| compound | space group | functional | bare conduction-electron plasma energy Ep [eV] | lowest of the three principal unscreened plasma energies [eV] | lowest plasmon excitation energy [eV] | −ε1/ε2 at 633 nm | solar-weighted absorptance of an optically thick sample [%] | luminous transmittance of a 10 nm thick film [%] |
|---|---|---|---|---|---|---|---|---|
| LaPdGa4 | #63 | r2SCAN | 4.52 | 3.72 | 13.70 | 0.46 | 33 | 19 |